DFT results

Pd₂LaSi (No. 62) by r²SCAN => minimum palladium–silicon bond distance d_min 2.53 Å, minimum lanthanum–palladium bond distance d_min 2.99 Å
Cu₁₂Hf (No. 139) by r²SCAN => distance between nearest copper atoms 2.35 Å, minimum hafnium–copper bond distance d_min 2.92 Å
Mg₄YSr (No. 216) by r²SCAN => distance between nearest magnesium atoms 3.08 Å, minimum yttrium–magnesium bond distance d_min 3.64 Å, minimum strontium–magnesium bond distance d_min 3.65 Å
RaN₂H₁₄B₂ (No. 30) by r2SCAN+rVV10 => minimum nitrogen–hydrogen bond distance d_min 1.02 Å, minimum boron–hydrogen bond distance d_min 1.22 Å, minimum radium–hydrogen bond distance d_min 2.84 Å
CoYSi (No. 129) by r²SCAN => minimum cobalt–silicon bond distance d_min 2.34 Å, minimum yttrium–cobalt bond distance d_min 2.87 Å
SnCu₂Li (No. 194) by r²SCAN => distance between nearest copper atoms 2.43 Å, minimum lithium–copper bond distance d_min 2.56 Å, minimum copper–tin bond distance d_min 2.57 Å
LaNiPtGa2 (P4/nmm) by r²SCAN => minimum nickel–gallium bond distance d_min 2.41 Å, minimum platinum–gallium bond distance d_min 2.52 Å, minimum lanthanum–nickel bond distance d_min 3.20 Å
Y4SnSbTe2 (P2/m) by r2SCAN+rVV10 => minimum yttrium–tin bond distance d_min 3.02 Å, minimum yttrium–antimony bond distance d_min 3.05 Å, minimum yttrium–tellurium bond distance d_min 3.13 Å
Zr₂Gd₂O₇ (No. 12) by r²SCAN => minimum zirconium–oxygen bond distance d_min 1.97 Å, minimum gadolinium–oxygen bond distance d_min 2.24 Å
ZnCuSi₂O₆ (No. 15) by r²SCAN => minimum silicon–oxygen bond distance d_min 1.61 Å, minimum zinc–oxygen bond distance d_min 1.90 Å, minimum copper–oxygen bond distance d_min 1.91 Å
PuEuBa₂O₆ (No. 14) by r²SCAN => minimum plutonium–oxygen bond distance d_min 2.14 Å, minimum europium–oxygen bond distance d_min 2.30 Å, minimum barium–oxygen bond distance d_min 2.69 Å
InAu₄Cu₄ (No. 87) by r²SCAN => distance between nearest copper atoms 2.36 Å, minimum copper–gold bond distance d_min 2.60 Å, minimum copper–indium bond distance d_min 2.90 Å
SnRh₄Ca₂Sb₃ (No. 115) by r²SCAN => minimum rhodium–antimony bond distance d_min 2.56 Å, minimum rhodium–tin bond distance d_min 2.63 Å, minimum calcium–antimony bond distance d_min 3.35 Å
CsPt2Te3 (R-3m) by r2SCAN+rVV10 => minimum platinum–tellurium bond distance d_min 2.62 Å, minimum cesium–platinum bond distance d_min 3.54 Å
BaCu₂P₂O₈ (No. 2) by r²SCAN => minimum phosphorus–oxygen bond distance d_min 1.51 Å, minimum copper–oxygen bond distance d_min 1.92 Å, minimum barium–oxygen bond distance d_min 2.78 Å
AgLiF₅ (No. 82) by r²SCAN => minimum lithium–fluorine bond distance d_min 1.88 Å, minimum silver–fluorine bond distance d_min 1.91 Å